DFT results

We ran HSE06 on Ge1 S3 Te4 Y8 (space group R-3m, No. 166) and found that its calculated band gap with spin-orbit coupling is 0.00 eV.

When V4AuGeC2 (space group P-6m2) is calculated with r2SCAN, the interband ε2 (3 eV) is 11 and the interband ε2 (5 eV) is 15.

When Ca2 Ge3 Ir2 Zn1 (space group Cm, No. 8) is calculated with r2SCAN, the electrons per atom (filled shells, Ir 5d) is 8.3, the band centre from the Fermi level (filled shells, Ir 5d) is -2.89 eV, the electrons per atom (filled shells, Zn 3d) is 10, the band centre from the Fermi level (filled shells, Zn 3d) is -7.27 eV, the electrons per atom (filled shells, Ge 4s) is 1.6 and the band centre from the Fermi level (filled shells, Ge 4s) is -8.89 eV.

When Nb1 S1 Se5 Ti2 (space group P3m1, No. 156) (+3% biaxial (0001) strain at constant perpendicular cell length) is calculated with vdW-DF-cx (remark: doubtful), the density of states within about 0.2 eV of the Fermi level is 0.505 states/eV per atom.